At the DFT-r2SCAN level, the zirconium thallium sulfide Zr$_3$TlS (No. 63) shows an ω$_p$,mid/ω$_p$,max (principal values) of 0.65, a solar absorptance of a flat surface of 46 %, a visible light transmission (VLT) at 10 nm film thickness of 26 %, a LSPR quality factor −ε′/ε″ (λ = 633 nm) of 0.00, a 633 nm reflectivity of 52 % and a difference in reflectivity between polarization directions at a wavelength of 633 nm of 3 points.
At the r²SCAN with HSE06's shift level, amorphous germanium-silicon-selenium (43 at.% Ge, 20 at.% Si and 37 at.% Se) (remark: a learned potential made the glass; this method failed a lab check: Tauc gap, between like materials) shows a computed Tauc gap of 0.899 eV.
At the DFT-HSE06 level, the silver self-interstitial in Ag$_3$PS$_4$ (No. 31) shows a (+/−) thermodynamic transition level above the valence band edge of 1.70 eV and a (+/−) thermodynamic transition level below the conduction band edge of 0.54 eV.
According to DFT-HSE06, a chromium substitutional on silicon in amorphous HfSiO$_4$ (remark: this method missed its lab check; a learned potential made the glass) has a σ[ε$_{vert}$(+1→0) − E$_{VBM}$] over sites of 0.38 eV, a σ[ε$_{vert}$(0→-1) − E$_{VBM}$] over sites of 0.35 eV, a σ[ε$_{vert}$(-1→0) − E$_{VBM}$] over sites of 0.38 eV and a σ[ε$_{vert}$(-2→-1) − E$_{VBM}$] over sites of 0.28 eV.
At the DFT-HSE06 level, the (21-30) surface of Na3Ca3AlP4 (P63mc) (ending in Na (out of NaCa) over Ca, Na (out of NaAlP), P, P, Ca, Na, P, AlP (out of NaAlP), Ca (out of NaCa) and NaCa, from the bulk band edges) shows a surface EA of 0.92 eV.
According to DFT-r2SCAN, ordered Si$_{0.1}$Ge$_{0.9}$ (No. 8) (remark: without LO-TO splitting) has a top zone-centre optical mode of 391 cm-1.
At the r²SCAN+rVV10 level, C2/m TaSb2(10-1) on R-3c ScBO3(10-14) shows a shortest interatomic distance across the interface of 2.97 angstrom and a potential step due to the interface dipole of -0.436 eV.
According to DFT-r2SCAN, ilmenite-type ZnSiO$_3$ has a maximum phonon wavenumber of 918 cm-1, a maximum ω$_{LO}$(Γ) of 918 cm-1, a mean phonon frequency of 464 cm-1, a T$_D$ derived from the average phonon frequency of 890 K, a largest phonon DOS gap of 0 cm-1 and an energy of zero-point lattice vibrations of 86.3 meV/atom.
According to DFT-r2SCAN, the yttrium iridium silicide YIr$_4$Si$_2$ (No. 136) has an intraband plasma frequency of 3.67 eV, an rms electron group velocity at E$_F$ of 4.06 ×10⁵ m/s, a resistivity–mean free path product (ρλ) of 16.3 ×10⁻¹⁶ Ω m², a lowest plasma frequency ω$_p$ of 3.02 eV, a largest principal plasma frequency of 4.70 eV and a product of bulk resistivity and mean free path (ρ$_{0λ}$) along the optimal axis of 9.64 ×10⁻¹⁶ Ω m².
At the DFT-HSE06 level, Be on Ga's site next to Te on As's site in zinc-blende GaAs (F-43m) (remark: shallow levels aren't counted) shows a charge state with the lowest formation energy at every E$_F$ in the gap of 0 e.
According to DFT-r2SCAN, the zirconium iron silicide ZrFe$_3$Si$_2$ (No. 12) has an ω$_p$,mid/ω$_p$,max (principal values) of 0.72, a solar absorptance of a flat surface of 44 %, a visible light transmission (VLT) at 10 nm film thickness of 24 %, a LSPR quality factor −ε′/ε″ (λ = 633 nm) of 0.00, a 633 nm reflectivity of 53 % and a difference in reflectivity between polarization directions at a wavelength of 633 nm of 3 points.
According to r²SCAN+rVV10, the (001) surface of CsOH·3H2O (P21/c) (ending in CsH over O) has an azimuthally averaged tensile surface stress of 0.0 N/m.
According to DFT-r2SCAN, the Mg-Pd-Au compound Mg$_2$PdAu (No. 123) has an imaginary part of the interband dielectric function at 3 eV of 5.5 and an imaginary part of the interband dielectric function at 5 eV of 2.6.
According to DFT-PBEsol, LuZrSbO$_6$ (No. 149) has a minimum optical phonon frequency ω$_{min}$ at the Γ point (imaginary modes negative) of 78.73 cm-1, an ε$_∞$ (isotropic average) of 4.409, a polarization-averaged long-wavelength refractive index of 2.100 and a refractive index difference n$_e$ − n$_o$ of -0.203.
According to MACE-MPA-0 (machine-learned potential), the Co-Cu compound Co$_6$Cu (No. 12) has a minimum optical phonon frequency ω$_{min}$ at the Γ point (imaginary modes negative) of 124.7 cm-1.
At the r²SCAN+rVV10 level, TmAu(100) [Pm$\bar{3}$m] on a Na$_2$PtO$_2$(001) [Immm] substrate (remark: this method failed a lab check: work of separation) shows a work of separation of 2.18 J/m^2.